DFT results

According to B1WC, Se3S (C2) (C2 order with 0% unlike pairs) (remark: doubtful: it includes the strain energy of another functional's geometry) has an energy relative to the P1 order of -12.22 meV/atom.